| Crystal | Symmetry | Theory | Result |
|---|---|---|---|
| Bi₂Cs₃Br₉ perovskite | - | MACE-MPA-0 (machine-learned potential) | cell volume V 589.6 Å³; number of atoms in the cell 14 |
| tetragonal NbAs | P4/nmm, No. 129 | hybrid DFT (HSE06) | volume of the unit cell 68.16 Å³; number of atoms in the cell 4 |
| monoclinic Ge₃Bi₂Se₃Te₃ | C2/m, No. 12 | optB88-vdW | conventional cell volume 660.7 Å³; number of formula units Z 2 |
| triclinic VFeO₄ | P1̄, No. 2 | r²SCAN+U | cell volume (Z = 2) 183.6 Å³; volume per atom 15.30 Å³ |
| hexagonal AlScMg₄O₇ | P6₃/mmc, No. 194 | DFT (r2SCAN) | unit cell volume (26 atoms) 292.3 Å³ |
| Ti3PtS3Se5 | P3m1 | vdW-DF2 | unit cell volume (12 atoms) 284.7 Å³; volume per atom 23.72 Å³ |
| B2Al2NAs2P | P1 | DFT (r2SCAN) | unit cell volume (8 atoms) 114.0 Å³; volume per atom 14.26 Å³ |
| hexagonal YbRbSe₂ | P6₃/mmc, No. 194 | DFT (r2SCAN) | unit cell volume 236.3 Å³; number of formula units Z 2; volume per atom 29.53 Å³ |